DFT results

We ran PBEsol on As2Ba3O2Se6 (P-3m1) and found that its unit cell volume (13 atoms) is 361.3 Å³.
When K2O4S (P-3m1) is calculated with r2SCAN+rVV10, the unit cell volume (14 atoms) is 217.3 Å³ and the volume per atom is 15.52 Å³.
When Cd4S3Te (Pmm2) is calculated with WC, the unit cell volume is 216.1 Å³ and the number of atoms in the cell is 8.
When AsSb (R3m) is calculated with B3LYP (remark: it relaxed far from the starting structure), the unit cell volume (hexagonal axes, Z = 3) is 376.5 Å³ and the volume per atom is 62.75 Å³.
We ran r2SCAN+U on Cr3F12MnTl2 (R-3m) and found that its unit cell volume (hexagonal axes, Z = 3) is 875.9 Å³.
We ran r²SCAN on Ag5Y (F-43m) and found that its unit cell volume (24 atoms) is 467.1 Å³.
We ran PBE on Al2BiLaO6 (P4/nbm) and found that its unit cell volume (20 atoms) is 221.5 Å³.
When F3In (Pm-3m) is calculated with LDA, the unit cell volume is 69.61 Å³ and the number of atoms in the cell is 4.